Task: estimate the rev-vdW-DF2 result for rhombohedral Bi₃Te₄ (space group R3̄m).
Answer: volume of the unit cell (hexagonal axes) 753.0 Å³, number of formula units Z 3 and volume per atom 35.86 Å³

Q: What does PBEsol give for CoPtAl (space group P3m1)?
A: The volume of the conventional unit cell is 39.14 Å³, the number of formula units Z is 1 and the volume per atom is 13.05 Å³.